Computed values

BaNi2P3 (Cmcm) was studied in r2SCAN meta-GGA, where its cell volume V equals 465.1 Å³ and its number of formula units Z equals 4.
Ti2TaSe6 (C2/m) was studied in r2SCAN+rVV10, where its unit cell volume (18 atoms) equals 408.2 Å³ and its volume per atom equals 22.68 Å³.
Within SevenNet-l3i5 (machine-learned potential), Ni2CuSn (Fm-3m) is found to have a cell volume of 212.8 Å³ and a number of formula units Z of 4.
Within r2SCAN meta-GGA, PbTcO₄ (P2₁/c) is found to have a cell volume of 363.8 Å³, a number of formula units Z of 4 and a volume per atom of 15.16 Å³.
Within EAM (force field), TiMo₄ (Fmmm) is found to have a volume of the conventional unit cell (Z = 4) of 319.1 Å³.
Within PET-MAD-S 1.6 (machine-learned potential), TlMgInCl₆ (P312) is found to have a unit cell volume of 266.2 Å³ and a number of formula units Z of 1.
Within DFT-LDA, V2Co3Ga3 (Immm) is found to have a unit cell volume of 182.9 Å³ and a number of formula units Z of 2.
Ag₃CrO₄F (P4̄3m) was studied in r2SCAN meta-GGA, where its unit-cell volume equals 127.5 Å³ and its number of atoms in the cell equals 9.